DFT results

| crystal | space group | case | method | remark | minimum optical phonon frequency ω_min at the Γ point (imaginary modes negative) [1/cm] |
|---|---|---|---|---|---|
| Cd2Zn2S3Se | Cmm2 | +1.2% uniaxial strain along [010] | PBEsol | - | 51.67 |
| trigonal Pb₅HgSe₃Te₃ | No. 156 | - | PBEsol | - | 23.57 |
| rhombohedral CaZrO₃ | No. 148 | - | MACE-MPA-0 (machine-learned potential) | - | 149.3 |
| trigonal TiZr₂MoN₄ | No. 156 | - | PBEsol | - | 94.68 |
| yellow HgI₂ | No. 36 | at 1 GPa | PBEsol+D3(BJ) | doubtful | 26.55 |
| In2Au3P5 | R3m | - | r2SCAN | - | 11.03 |
| rhombohedral Mg₂Ga₃ | No. 166 | - | PBEsol | - | 63.70 |
| As2Se3 | C2/m | - | r2SCAN+D3(BJ) | - | 45.16 |